At the r2SCAN level, Mg3TaPt4 in P4/mmm shows an electric field gradient Vzz at Ta of 3.51 ×10²¹ V/m², an asymmetry parameter η of the Ta EFG tensor of 0.00, a Ta quadrupolar coupling magnitude of 269 MHz and a position of the highest-frequency peak in the tantalum NQR spectrum of 57.7 MHz.
According to r2SCAN+rVV10, C20H24CuN18O8 in P-1 has an electric field gradient Vzz at Cu of -16.7 ×10²¹ V/m², an asymmetry parameter η of the Cu EFG tensor of 0.13, a Cu quadrupolar coupling magnitude of 88.7 MHz and a position of the highest-frequency peak in the copper NQR spectrum of 44.5 MHz.
At the r2SCAN level, Ni2In-type europium dihydride shows an electric field gradient Vzz at Eu of 17.6 ×10²¹ V/m², an asymmetry parameter η of the Eu EFG tensor of 0.00, a Eu quadrupolar coupling magnitude of 383 MHz and a position of the highest-frequency peak in the europium NQR spectrum of 115 MHz.
At the r2SCAN+rVV10 level, YCuSnTe3 in P2_1/m shows an electric field gradient Vzz at Sn of -4.31 ×10²¹ V/m² and an asymmetry parameter η of the Sn EFG tensor of 0.82.
At the r2SCAN+rVV10 level, LiInP2Se6 in C2 shows an electric field gradient Vzz at Li of -0.025 ×10²¹ V/m², an asymmetry parameter η of the Li EFG tensor of 0.22, a Li quadrupolar coupling magnitude of 0.024 MHz, a position of the highest-frequency peak in the lithium NQR spectrum of 0.012 MHz, an electric field gradient Vzz at In of -1.43 ×10²¹ V/m² and an asymmetry parameter η of the In EFG tensor of 0.05.
At the r2SCAN level, Fe2Rh6Pt in C2/m shows an electric field gradient Vzz at Fe of -1.11 ×10²¹ V/m² and an asymmetry parameter η of the Fe EFG tensor of 0.24.
At the r2SCAN+rVV10 level, Tl4Ag6S5 in P31m shows an electric field gradient Vzz at Ag of -19.9 ×10²¹ V/m² and an asymmetry parameter η of the Ag EFG tensor of 0.29.
According to r2SCAN, RhBiSb in P2_1/c has an electric field gradient Vzz at Sb of -21.4 ×10²¹ V/m², an asymmetry parameter η of the Sb EFG tensor of 0.36, a Sb quadrupolar coupling magnitude of 281 MHz and a position of the highest-frequency peak in the antimony NQR spectrum of 82.3 MHz.
At the r2SCAN+rVV10 level, KPb2Cl6 in P4_2/mnm shows an electric field gradient Vzz at K of -0.54 ×10²¹ V/m², an asymmetry parameter η of the K EFG tensor of 0.83, a K quadrupolar coupling magnitude of 0.785 MHz, a position of the highest-frequency peak in the potassium NQR spectrum of 0.436 MHz, an electric field gradient Vzz at Pb of 4.36 ×10²¹ V/m² and an asymmetry parameter η of the Pb EFG tensor of 0.40.
At the r2SCAN+rVV10 level, C13H19ClINO in P-1 shows an electric field gradient Vzz at O of -17.4 ×10²¹ V/m², an asymmetry parameter η of the O EFG tensor of 0.31, an O quadrupolar coupling magnitude of 10.8 MHz, a position of the highest-frequency peak in the oxygen NQR spectrum of 3.17 MHz, an electric field gradient Vzz at N of 2.03 ×10²¹ V/m² and an asymmetry parameter η of the N EFG tensor of 0.62.